Computed values

With r2SCAN, we obtain for Y2CuAs2 [P63/mmc] a free-carrier plasma energy without interband screening of 3.29 eV, a minimum unscreened ħω_p over polarizations of 2.66 eV, a lowest-energy plasmon of 16.02 eV, a fraction of incident sunlight absorbed by an opaque specimen of 56 %, a daylight transmittance of a 10 nm film of 30 % and a hyperbolic spectral bandwidth Δ(ħω) of 0.06 eV.

Calculations on tetragonal InPd2BaSb [P4/nmm] with r2SCAN yield a free-carrier plasma energy without interband screening of 4.26 eV, a minimum unscreened ħω_p over polarizations of 3.79 eV, a lowest-energy plasmon of 11.49 eV, a −ε_1/ε_2 at 633 nm of 0.82, a fraction of incident sunlight absorbed by an opaque specimen of 40 % and a daylight transmittance of a 10 nm film of 52 %.

Calculations on tetragonal Ag8Pd4Ca [I4/mmm] with r2SCAN yield a free-carrier plasma energy without interband screening of 5.42 eV, a minimum unscreened ħω_p over polarizations of 5.36 eV, a −ε_1/ε_2 at 633 nm of 0.54, a fraction of incident sunlight absorbed by an opaque specimen of 33 %, a daylight transmittance of a 10 nm film of 38 % and a hyperbolic spectral bandwidth Δ(ħω) of 0.00 eV.

With r2SCAN, we obtain for orthorhombic Sn2La3Ge2 [Immm] a free-carrier plasma energy without interband screening of 2.59 eV, a minimum unscreened ħω_p over polarizations of 1.83 eV, a lowest-energy plasmon of 12.90 eV, a fraction of incident sunlight absorbed by an opaque specimen of 49 %, a daylight transmittance of a 10 nm film of 30 % and a hyperbolic spectral bandwidth Δ(ħω) of 0.00 eV.

With r2SCAN, we obtain for anti-ThCr2Si2-type BiHo2O2 a free-carrier plasma energy without interband screening of 4.89 eV, a minimum unscreened ħω_p over polarizations of 0.28 eV, a lowest-energy plasmon of 2.36 eV, a transparency window width above the plasmon energy of 0.43 eV and a fraction of incident sunlight absorbed by an opaque specimen of 45 %.

With r2SCAN, we obtain for tetragonal Sn4Ag3CaBa2 [P-4m2] a free-carrier plasma energy without interband screening of 3.42 eV, a minimum unscreened ħω_p over polarizations of 1.98 eV, a lowest-energy plasmon of 10.96 eV, a −ε_1/ε_2 at 633 nm of 0.04, a fraction of incident sunlight absorbed by an opaque specimen of 44 % and a daylight transmittance of a 10 nm film of 36 %.

Calculations on orthorhombic WTa3Te2S6 [Imm2] with r2SCAN+rVV10 yield a free-carrier plasma energy without interband screening of 2.20 eV, a minimum unscreened ħω_p over polarizations of 0.41 eV, a lowest-energy plasmon of 21.05 eV, a fraction of incident sunlight absorbed by an opaque specimen of 68 %, a daylight transmittance of a 10 nm film of 52 % and a hyperbolic spectral bandwidth Δ(ħω) of 0.37 eV.

Calculations on trigonal Au3MgCa2 [P-3m1] with r2SCAN yield a free-carrier plasma energy without interband screening of 4.94 eV, a lowest-energy plasmon of 11.13 eV, a −ε_1/ε_2 at 633 nm of 1.3, a fraction of incident sunlight absorbed by an opaque specimen of 23 %, a daylight transmittance of a 10 nm film of 42 % and a hyperbolic spectral bandwidth Δ(ħω) of 0.00 eV.

Calculations on ScAuIn2 [P4/mmm] with r2SCAN yield a free-carrier plasma energy without interband screening of 5.89 eV, a minimum unscreened ħω_p over polarizations of 5.60 eV, a lowest-energy plasmon of 12.23 eV, a −ε_1/ε_2 at 633 nm of 0.17, a fraction of incident sunlight absorbed by an opaque specimen of 37 % and a daylight transmittance of a 10 nm film of 19 %.

With r2SCAN, we obtain for Au4AlSn [C2/m] a free-carrier plasma energy without interband screening of 6.64 eV, a minimum unscreened ħω_p over polarizations of 5.97 eV, a lowest-energy plasmon of 10.36 eV, a −ε_1/ε_2 at 633 nm of 0.82, a fraction of incident sunlight absorbed by an opaque specimen of 25 % and a daylight transmittance of a 10 nm film of 21 %.

With r2SCAN, we obtain for tetragonal Zn3RhSr [P4/nmm] a free-carrier plasma energy without interband screening of 4.23 eV, a minimum unscreened ħω_p over polarizations of 4.05 eV, a lowest-energy plasmon of 11.74 eV, a −ε_1/ε_2 at 633 nm of 0.15, a fraction of incident sunlight absorbed by an opaque specimen of 43 % and a daylight transmittance of a 10 nm film of 26 %.

With r2SCAN, we obtain for Sc2NiCu [Fm-3m] a free-carrier plasma energy without interband screening of 5.65 eV, a lowest-energy plasmon of 13.29 eV, a −ε_1/ε_2 at 633 nm of 0.02, a fraction of incident sunlight absorbed by an opaque specimen of 40 %, a daylight transmittance of a 10 nm film of 44 % and a mean imaginary part of the interband dielectric function from 800 to 2500 nm of 14.

Calculations on tetragonal ZrSc3O [P4/mmm] with r2SCAN yield a free-carrier plasma energy without interband screening of 2.37 eV, a minimum unscreened ħω_p over polarizations of 2.25 eV, a lowest-energy plasmon of 7.73 eV, a −ε_1/ε_2 at 633 nm of 0.14, a fraction of incident sunlight absorbed by an opaque specimen of 48 % and a daylight transmittance of a 10 nm film of 35 %.

Calculations on tetragonal NbZr2HfN [P4/mmm] with r2SCAN yield a free-carrier plasma energy without interband screening of 4.65 eV, a minimum unscreened ħω_p over polarizations of 4.59 eV, a lowest-energy plasmon of 12.92 eV, a −ε_1/ε_2 at 633 nm of 0.13, a fraction of incident sunlight absorbed by an opaque specimen of 41 % and a daylight transmittance of a 10 nm film of 24 %.

With r2SCAN, we obtain for tetragonal SnIn3Zn4Ba2 [P-4m2] a free-carrier plasma energy without interband screening of 4.75 eV, a minimum unscreened ħω_p over polarizations of 3.42 eV, a lowest-energy plasmon of 10.73 eV, a −ε_1/ε_2 at 633 nm of 0.17, a fraction of incident sunlight absorbed by an opaque specimen of 38 % and a daylight transmittance of a 10 nm film of 25 %.

Calculations on rhombohedral PtRu [R-3m] with r2SCAN yield a free-carrier plasma energy without interband screening of 7.86 eV, a minimum unscreened ħω_p over polarizations of 5.11 eV, a −ε_1/ε_2 at 633 nm of 1.0, a fraction of incident sunlight absorbed by an opaque specimen of 20 %, a daylight transmittance of a 10 nm film of 10 % and a hyperbolic spectral bandwidth Δ(ħω) of 0.00 eV.